[r2SCAN] double perovskite Ca2O6SbSc (remark: without LO-TO splitting): ω_max(Γ) = 750 1/cm